## tetragonal LiBaAgGeS₄ [No. 82]
r2SCAN results
heat capacity at 50 K and constant volume: 60.8 J/(mol K)
heat capacity at 100 K and constant volume: 113.6 J/(mol K)
heat capacity at 200 K and constant volume: 164.0 J/(mol K)
heat capacity at 298 K and constant volume: 181.6 J/(mol K)
heat capacity at 600 K and constant volume: 194.4 J/(mol K)
heat capacity at 1000 K and constant volume: 197.6 J/(mol K)

## orthorhombic Sr₃Mo₂N₆ [No. 44]
r2SCAN results
heat capacity at 50 K and constant volume: 46 J/(mol K)
heat capacity at 100 K and constant volume: 107 J/(mol K)
heat capacity at 200 K and constant volume: 176 J/(mol K)
heat capacity at 298 K and constant volume: 213 J/(mol K)
heat capacity at 600 K and constant volume: 254 J/(mol K)
heat capacity at 1000 K and constant volume: 266 J/(mol K)